Simulation summary

Q: What does DFT (r2SCAN) give for SnPtSe4 in Imma, no. 74?
A: The unit cell volume (24 atoms) is 613.7 Å³.

Task: estimate the DFT-PBEsol result for MgHgZn2TeSe3 in Cm, no. 8.
Answer: unit cell volume 419.7 Å³, number of atoms in the cell 16 and volume per atom 26.23 Å³

Task: estimate the DFT-PBEsol result for Cs3Sc8Th3S16 in R-3m.
Answer: unit cell volume (hexagonal axes) 2099 Å³ and number of atoms in the cell 90

Q: What does DFT-PBEsol give for GaAl3P2Sb2 in P-4m2, no. 115?
A: The unit cell volume (8 atoms) is 194.6 Å³.

Task: estimate the revPBE+D3(BJ) result for CsBaSb4 in Pm, no. 6.
Answer: unit cell volume (6 atoms) 228.7 Å³ and volume per atom 38.11 Å³

Q: What does DFT-PBEsol give for NaErPoTe in R-3m, no. 166 (remark: not the ground state)?
A: The unit cell volume (hexagonal axes, Z = 6) is 760.7 Å³ and the volume per atom is 31.70 Å³.

Task: estimate the AM05 result for scheelite-type HfSiO4 in I41/a.
Answer: unit cell volume 231.0 Å³, number of atoms in the cell 24 and volume per atom 9.624 Å³

Q: What does DFT (r2SCAN) give for BaAg2 in P6/mmm?
A: The unit cell volume is 89.46 Å³ and the number of atoms in the cell is 3.

Task: estimate the MEAM (force field) result for Ni3Cu in I4/mmm, no. 139.
Answer: unit cell volume (8 atoms) 89.06 Å³

Q: What does DFT (r2SCAN) give for Hf8AlGaGe2B4 in Imm2, no. 44?
A: The unit cell volume is 555.4 Å³ and the number of formula units Z is 2.

Task: estimate the r²SCAN+rVV10 result for GaSe2 in P-1, no. 2.
Answer: unit cell volume (Z = 2) 153.4 Å³ and volume per atom 25.56 Å³

Task: estimate the DFT (r2SCAN) result for BaFeAs2 in Imm2, no. 44.
Answer: unit cell volume 392.5 Å³ and number of formula units Z 4